crystal  space group  method  result
Ge3As2Te6  C2/m  rev-vdW-DF2  unit cell volume 1213 Å³; number of formula units Z 4; volume per atom 27.57 Å³
IrCo3Ni  Cm  GGA-PBEsol  unit cell volume (Z = 2) 114.5 Å³; volume per atom 11.45 Å³